{"compound": "Sn2In2Au5", "space_group": "P-3m1", "method": "DFT-LDA", "remark": "doubtful: it relaxed to a cell whose proportions differ from the given one's by over 8%", "cell volume V (Z = 1) [Å³]": 184.1}
{"compound": "Pb2Mo", "space_group": "I4/mmm", "method": "MACE-MPA-0 (machine-learned potential)", "cell volume V (6 atoms) [Å³]": 134.9}
{"compound": "AgAl4", "space_group": "I4/mmm", "method": "EAM (force field)", "cell volume V (Z = 2) [Å³]": 166.4}
{"compound": "AlGa2YN4", "space_group": "Pm", "method": "PET-OMAD-S (machine-learned potential)", "cell volume V [Å³]": 201.9, "number of atoms in the cell": 16}
{"compound": "PdLaTe", "space_group": "P-6m2", "method": "HSE12", "cell volume V [Å³]": 75.89, "number of formula units Z": 1}
{"compound": "WTa", "space_group": "P2/m", "method": "r2SCAN meta-GGA", "cell volume V [Å³]": 134.5, "number of atoms in the cell": 8}
{"compound": "MgLiPS4", "space_group": "I-4", "method": "r2SCAN meta-GGA", "cell volume V [Å³]": 319.6, "number of atoms in the cell": 14}
{"compound": "W3Hf2Ta3", "space_group": "Immm", "method": "HISS", "cell volume V (Z = 2) [Å³]": 289.5, "volume per atom [Å³]": 18.09}